r²SCAN+U predicts that the (111) face of CoF<sub>2</sub> (cobalt(II) fluoride) (Fm-3m) (F termination above Co) has a shift of the outer F atoms toward the vacuum, relative to the slab midplane of 0.03 Å.
r2SCAN predicts that the (01-12) surface of calcite-type GaBO3 (R-3c) (ending in half a plane of BO over O) has a shift of the outer B atoms toward the vacuum, relative to the slab midplane of -0.56 Å and a shift of the outer O atoms toward the vacuum, relative to the slab midplane of -0.16 Å.
r2SCAN gives aragonite-type neodymium orthoborate(100) (BO<sub>3</sub> termination above Nd) a shift of the outer B atoms toward the vacuum, relative to the slab midplane of -0.07 Å.
r2SCAN predicts that olivine-type Mg<sub>2</sub>SiS<sub>4</sub>(201) (Pnma) (S termination above half a plane of Mg, MgS and S) has a shift of the outer S atoms toward the vacuum, relative to the slab midplane of 0.07 Å.
r2SCAN gives Y<sub>3</sub>RhSi<sub>3</sub>(010) (C2/m) (Y<sub>3</sub>RhSi<sub>3</sub> termination above Y<sub>3</sub>RhSi<sub>3</sub>) a shift of the outer Rh atoms toward the vacuum, relative to the slab midplane of -0.25 Å, a shift of the outer Y atoms toward the vacuum, relative to the slab midplane of -0.02 Å and a shift of the outer Si atoms toward the vacuum, relative to the slab midplane of -0.02 Å.
r2SCAN gives 8H-silicon carbide(10-10) (half a plane of Si<sub>2</sub>C<sub>2</sub> termination above Si<sub>3</sub>C<sub>3</sub>) a shift of the outer Si atoms toward the vacuum, relative to the slab midplane of -0.12 Å and a shift of the outer C atoms toward the vacuum, relative to the slab midplane of -0.80 Å.
r2SCAN gives X2-erbium monosilicate(10-1) (C2/c) (O termination above O and Er) a shift of the outer O atoms toward the vacuum, relative to the slab midplane of -0.12 Å.
r2SCAN gives Ca<sub>5</sub>Pt<sub>4</sub>Au(110) (P4/mmm) (Ca<sub>5</sub>Pt<sub>4</sub>Au termination above Ca<sub>5</sub>Pt<sub>4</sub>Au) a shift of the outer Ca atoms toward the vacuum, relative to the slab midplane of 0.04 Å, a shift of the outer Pt atoms toward the vacuum, relative to the slab midplane of -0.19 Å and a shift of the outer Au atoms toward the vacuum, relative to the slab midplane of -0.24 Å.
r2SCAN predicts that the (001) face of Na<sub>2</sub>SnO<sub>3</sub> (sodium stannate) (C2/c) (half a plane of Na termination above 3 O) has a shift of the outer Na atoms toward the vacuum, relative to the slab midplane of -0.35 Å.
r²SCAN+rVV10 gives the (100) face of Ba(OH)I (barium hydroxide iodide) (Pnma) (H termination above Ba) a shift of the outer H atoms toward the vacuum, relative to the slab midplane of -0.44 Å.
r2SCAN gives NaMgAs(101) (P4/nmm) (Na termination above Mg) a shift of the outer Na atoms toward the vacuum, relative to the slab midplane of -0.35 Å.
r2SCAN gives the (111) surface of Fe3Ge (Pm-3m) (ending in Fe3Ge over Fe3Ge) a shift of the outer Ge atoms toward the vacuum, relative to the slab midplane of 0.23 Å and a shift of the outer Fe atoms toward the vacuum, relative to the slab midplane of -0.07 Å.
r2SCAN gives LaAlH<sub>6</sub>(01-12) (R-3m) (H termination above 2 H) a shift of the outer H atoms toward the vacuum, relative to the slab midplane of -0.07 Å.
r2SCAN predicts that the (110) surface of BaGa2B2O7 (Cmcm) (ending in O over GaO2) has a shift of the outer O atoms toward the vacuum, relative to the slab midplane of -0.14 Å.
r2SCAN predicts that zinc-blende boron phosphide(110) (BP termination above BP) has a shift of the outer B atoms toward the vacuum, relative to the slab midplane of -0.34 Å and a shift of the outer P atoms toward the vacuum, relative to the slab midplane of 0.13 Å.
r2SCAN gives Dy<sub>3</sub>CoAlS<sub>7</sub>(10-10) (P6<sub>3</sub>) (half a plane of Co termination above S, S, S, Dy, Dy, S, AlS, Dy, S, S, S, S, Dy, AlS, S, Dy, Dy, S, S, S and 2 Co) a shift of the outer Co atoms toward the vacuum, relative to the slab midplane of -0.67 Å.
r2SCAN predicts that the (001) surface of Hf4CuSi4 (C2/m) (ending in half a plane of Cu over HfSi) has a shift of the outer Cu atoms toward the vacuum, relative to the slab midplane of -0.41 Å.
r2SCAN predicts that Th<sub>2</sub>Ge(100) (I4/mcm) (Th termination above Ge) has a shift of the outer Th atoms toward the vacuum, relative to the slab midplane of -0.25 Å.
r²SCAN+rVV10 predicts that ordered Ba<sub>0.8</sub>Ca<sub>0.2</sub>S(10-17) (R-3m) (half a plane of Ca termination above S) has a shift of the outer Ca atoms toward the vacuum, relative to the slab midplane of -0.56 Å.
r²SCAN+U predicts that the (10-10) surface of MgZnMnF6 (P-31c) (ending in ZnF2 (out of MgZnF4) over MgF2 (out of MgZnF4) and Mn2F4) has a shift of the outer F atoms toward the vacuum, relative to the slab midplane of 0.04 Å and a shift of the outer Zn atoms toward the vacuum, relative to the slab midplane of -0.23 Å.
r2SCAN predicts that the (110) surface of Ho2Ni2In (Cmmm) (ending in Ho over Ni) has a shift of the outer Ho atoms toward the vacuum, relative to the slab midplane of -0.12 Å.
r2SCAN predicts that the (100) surface plane of TmNi₄In (F4̄3m) (outermost layer half a layer of Tm, subsurface 2 Ni) has a shift of the outer Tm atoms toward the vacuum, relative to the slab midplane of -0.26 Å.
r2SCAN predicts that CuCd<sub>2</sub>InS<sub>4</sub>(001) (I-42m) (half a plane of Cd termination above 2 S) has a shift of the outer Cd atoms toward the vacuum, relative to the slab midplane of -1.16 Å.
r2SCAN predicts that MgAlSi(100) (Pnma) (Mg termination above Al) has a shift of the outer Mg atoms toward the vacuum, relative to the slab midplane of -0.20 Å.
r2SCAN predicts that Sc<sub>4</sub>AsS<sub>3</sub>(101) (I4/mmm) (half a plane of ScS termination above ScS and ScAs) has a shift of the outer Sc atoms toward the vacuum, relative to the slab midplane of -0.23 Å and a shift of the outer S atoms toward the vacuum, relative to the slab midplane of 0.10 Å.
r2SCAN predicts that cubic antiperovskite Ca<sub>3</sub>AsN(100) (half a plane of Ca<sub>2</sub>N termination above CaAs) has a shift of the outer N atoms toward the vacuum, relative to the slab midplane of -0.15 Å.
r2SCAN gives NdSeF(101) (P4/nmm) (Se termination above F) a shift of the outer Se atoms toward the vacuum, relative to the slab midplane of 0.03 Å.
r2SCAN gives Y<sub>4</sub>GeO<sub>8</sub>(010) (Pnma) (half a plane of O termination above half a plane of Y, half a plane of Y, half a plane of O and O) a shift of the outer O atoms toward the vacuum, relative to the slab midplane of 0.04 Å.
r2SCAN gives Ca<sub>2</sub>RhAl<sub>3</sub>(10-11) (P6<sub>3</sub>/mmc) (half a plane of Rh termination above 2 Al) a shift of the outer Rh atoms toward the vacuum, relative to the slab midplane of -0.32 Å.
r²SCAN+rVV10 predicts that the (110) surface of MgHg2Te3 (Cmc21) (ending in MgHgTe2 over Hg2Te2) has a shift of the outer Te atoms toward the vacuum, relative to the slab midplane of 0.22 Å, a shift of the outer Mg atoms toward the vacuum, relative to the slab midplane of -0.64 Å and a shift of the outer Hg atoms toward the vacuum, relative to the slab midplane of -0.59 Å.
r2SCAN gives MoCr<sub>2</sub>C(100) (Cmcm) (MoCr<sub>2</sub>C termination above MoCr<sub>2</sub>C) a shift of the outer Mo atoms toward the vacuum, relative to the slab midplane of -0.10 Å, a shift of the outer Cr atoms toward the vacuum, relative to the slab midplane of -0.05 Å and a shift of the outer C atoms toward the vacuum, relative to the slab midplane of -0.03 Å.
r2SCAN predicts that the (001) face of NiBi (nickel bismuthide) (Cmcm) (half a plane of NiBi termination above NiBi) has a shift of the outer Ni atoms toward the vacuum, relative to the slab midplane of -0.33 Å and a shift of the outer Bi atoms toward the vacuum, relative to the slab midplane of -0.06 Å.